r2SCAN gives InGaZnO<sub>4</sub> (R3m, no. 160) a cell volume (hexagonal axes, Z = 3) of 244.5 Å³.
PBEsol predicts that cubic BaSnO<sub>3</sub> has a volume of the unit cell of 70.70 Å³, a number of formula units Z of 1 and a volume per atom of 14.14 Å³.
PBE predicts that SiB<sub>2</sub>O<sub>5</sub> (C2, no. 5) has a unit cell volume of 742.7 Å³ and a number of formula units Z of 4.
HSE06 gives the lead neodymium oxide PbNd3O6 (R-3, no. 148) a cell volume (hexagonal axes) of 1023 Å³, a number of formula units Z of 6 and a volume per atom of 17.05 Å³.
r2SCAN gives SrGe<sub>3</sub>Si<sub>4</sub> (R-3m, no. 166) a unit cell volume (hexagonal axes, 48 atoms) of 1078 Å³ and a volume per atom of 22.46 Å³.
r2SCAN+D4 gives AgPS<sub>3</sub> (C2/m, no. 12) a volume of the conventional unit cell of 468.6 Å³ and a number of atoms in the cell of 20.
HSE06 predicts that Ca<sub>2</sub>SnO<sub>4</sub> (Pbam, no. 55) has a conventional cell volume (Z = 2) of 182.1 Å³.
r2SCAN predicts that ReO2 (Pbcn) has a volume of the unit cell (Z = 4) of 124.8 Å³.